Computed values

Task: estimate the r2SCAN result for TiAl3-type VPt$_{3}$.
Answer: relative change in magnetic moment per unit volumetric strain, (dM/M)/(dV/V) 2.41 and inverse volume compressibility 255 GPa

Task: estimate the r2SCAN result for LaMnRuGe$_{2}$ (I$\bar{4}$m2, no. 119).
Answer: relative change in magnetic moment per unit volumetric strain, (dM/M)/(dV/V) 0.85 and inverse volume compressibility 108 GPa

Q: What does r²SCAN+U give for Mn3FeO8 (P63mc)?
A: The relative change in magnetic moment per unit volumetric strain, (dM/M)/(dV/V) is 0.56 and the inverse volume compressibility is 134 GPa.

Task: estimate the r2SCAN result for Sc$_{2}$TiInC (P4/mmm, no. 123).
Answer: relative change in magnetic moment per unit volumetric strain, (dM/M)/(dV/V) 5.98 and inverse volume compressibility 117 GPa

Q: What does r2SCAN give for NbFe4Au (F-43m)?
A: The relative change in magnetic moment per unit volumetric strain, (dM/M)/(dV/V) is 1.09 and the inverse volume compressibility is 158 GPa.

Q: What does r2SCAN give for D019 MoCo$_{3}$?
A: The relative change in magnetic moment per unit volumetric strain, (dM/M)/(dV/V) is 2.50 and the inverse volume compressibility is 227 GPa.

Task: estimate the r2SCAN result for Ti$_{2}$NbSb (P4/mmm, no. 123).
Answer: relative change in magnetic moment per unit volumetric strain, (dM/M)/(dV/V) 12.1 and inverse volume compressibility 135 GPa

Q: What does r2SCAN give for Sc$_{4}$CoIr$_{2}$Zn (R$\bar{3}$m, no. 166)?
A: The relative change in magnetic moment per unit volumetric strain, (dM/M)/(dV/V) is 1.71 and the inverse volume compressibility is 130 GPa.

Q: What does r2SCAN give for Mn$_{5}$Al$_{8}$ (I$\bar{4}$3m, no. 217)?
A: The relative change in magnetic moment per unit volumetric strain, (dM/M)/(dV/V) is 1.04 and the inverse volume compressibility is 104 GPa.

Task: estimate the r²SCAN+U result for BiCu$_{3}$Ni$_{4}$O$_{12}$ (Im$\bar{3}$, no. 204).
Answer: relative change in magnetic moment per unit volumetric strain, (dM/M)/(dV/V) 1.64 and inverse volume compressibility 201 GPa

Task: estimate the r2SCAN result for Ti$_{3}$V$_{2}$Mn$_{3}$ (Immm, no. 71).
Answer: relative change in magnetic moment per unit volumetric strain, (dM/M)/(dV/V) 6.13 and inverse volume compressibility 104 GPa

Task: estimate the r2SCAN result for Y$_{3}$MgRu (Fmmm, no. 69).
Answer: relative change in magnetic moment per unit volumetric strain, (dM/M)/(dV/V) 4.42 and inverse volume compressibility 50.0 GPa

Task: estimate the r2SCAN result for Ca$_{5}$Ga$_{2}$Si (I4/mcm, no. 140).
Answer: relative change in magnetic moment per unit volumetric strain, (dM/M)/(dV/V) -0.51 and inverse volume compressibility 36.0 GPa

Task: estimate the r2SCAN result for ZrW$_{3}$Fe$_{8}$ (P3m1, no. 156).
Answer: relative change in magnetic moment per unit volumetric strain, (dM/M)/(dV/V) 1.21 and inverse volume compressibility 189 GPa

Task: estimate the r²SCAN+rVV10 result for NbMoTe$_{4}$ (Pm, no. 6).
Answer: relative change in magnetic moment per unit volumetric strain, (dM/M)/(dV/V) 5.63 and inverse volume compressibility 34.4 GPa

Task: estimate the r2SCAN result for Sc$_{4}$C$_{2}$F (R$\bar{3}$m, no. 166).
Answer: relative change in magnetic moment per unit volumetric strain, (dM/M)/(dV/V) 0.82 and inverse volume compressibility 93.4 GPa